DFT results

1. orthorhombic WIr5 (Cmmm): DFT-r2SCAN unit cell volume 173.2 Å³, number of atoms in the cell 12
2. tetragonal TmAgTe2: DFT-r2SCAN cell volume (Z = 2) 236.9 Å³
3. tetragonal Sr2InBiN (P4/mmm): r2SCAN+rVV10 volume of the conventional unit cell 129.2 Å³, number of formula units Z 1, volume per atom 25.84 Å³
4. orthorhombic LaNi4Ge (Cmmm): MACE-MPA-0 (machine-learned potential) unit cell volume (Z = 2) 178.3 Å³, volume per atom 14.86 Å³
5. Ga2Ti3V2O12 (C2/m): r2SCAN+U volume of the unit cell 490.6 Å³, number of atoms in the cell 38
6. tetragonal CePd2Ga2 (P4/nmm): MACE-MPA-0 (machine-learned potential) unit cell volume 194.6 Å³, number of atoms in the cell 10
7. orthorhombic NiFe3O5F (Pna2_1): r2SCAN+U unit cell volume 428.0 Å³, number of formula units Z 4
8. Ag3NpF8 (I4/mmm): r2SCAN+U unit-cell volume (24 atoms) 345.4 Å³
9. tetragonal Mg4NPCl2 (I-4m2): DFT-PBEsol unit cell volume 271.5 Å³, number of atoms in the cell 16
10. hexagonal Re3As2S3 (P-62m): PET-OMAD-S (machine-learned potential) cell volume 126.0 Å³, number of atoms in the cell 8
11. rhombohedral RbAlSe2 (R-3m): SCAN unit cell volume (hexagonal axes) 300.1 Å³, number of atoms in the cell 12
12. tetragonal Zn3SSe2 (I-4m2): DFT-PBEsol unit cell volume 255.7 Å³, number of formula units Z 2, volume per atom 21.31 Å³
13. monoclinic AgBr2 (C2/m): r2SCAN+rVV10 unit cell volume (Z = 2) 163.3 Å³
14. hexagonal CaLa2Zn6 (P6/mmm): DFT-PBEsol unit-cell volume (9 atoms) 193.4 Å³
15. cubic Sc2Zr6SO (Fm-3m): MACE-MPA-0 (machine-learned potential) conventional cell volume 840.1 Å³, number of formula units Z 4, volume per atom 21.00 Å³
16. cubic PbHfO3: DFT-PBE cell volume (5 atoms) 72.48 Å³, volume per atom 14.50 Å³
17. orthorhombic SnSiO4 (C222_1): MACE-MPA-0+D3(BJ) (machine-learned potential) cell volume V 383.0 Å³, number of formula units Z 4
18. trigonal PtTl2F6 (P-3m1): DFT-PBEsol unit-cell volume 144.8 Å³, number of atoms in the cell 9, volume per atom 16.09 Å³
19. cubic MnO (Pa-3): DFT-r2SCAN cell volume V (Z = 8) 185.6 Å³, volume per atom 11.60 Å³
20. Li3N (Pm-3m): M06-SX unit cell volume (Z = 1) 56.39 Å³
21. tetragonal Mg8PdHg (P4/mmm): DFT-r2SCAN cell volume V (Z = 1) 206.2 Å³, volume per atom 20.62 Å³
22. rhombohedral In5P2As3 (R3m): DFT-PBEsol unit cell volume (hexagonal axes) 811.6 Å³, number of formula units Z 3
23. ZrMoWO8 (Cm): OFR2 (remark: doubtful: it relaxed to a cell whose proportions differ from the given one's by over 8%) conventional cell volume (22 atoms) 323.4 Å³, volume per atom 14.70 Å³
24. MgCr2O4 (Cmcm): DFT-HSE06 cell volume (Z = 4) 260.1 Å³, volume per atom 9.290 Å³
25. orthorhombic GeSc2SeTe3 (Imm2): DFT-PBEsol conventional cell volume 373.7 Å³, number of formula units Z 2
26. CoPt4Ni8 (C2/m): DFT-PBEsol cell volume 310.8 Å³, number of atoms in the cell 26
27. tetragonal SrIr2Ge2 (I4/mmm): DFT-PBEsol volume of the conventional unit cell (10 atoms) 186.6 Å³
28. orthorhombic Ti2Au3In3 (Amm2): DFT-PBEsol unit cell volume (16 atoms) 291.8 Å³, volume per atom 18.24 Å³
29. rhombohedral Cd2AsBr (R3m): PBE+D3(BJ) unit cell volume (hexagonal axes) 370.0 Å³, number of atoms in the cell 12
30. monoclinic Sc2RuIrZn2 (Pm): DFT-PBEsol conventional cell volume (Z = 1) 93.19 Å³, volume per atom 15.53 Å³
31. InGa5P3Sb3 (P3m1): PET-OMat-S (machine-learned potential) volume of the conventional unit cell (12 atoms) 314.9 Å³
32. tetragonal Li2PbNb2O7 (I4/mmm): DFT-PBEsol unit cell volume (24 atoms) 281.9 Å³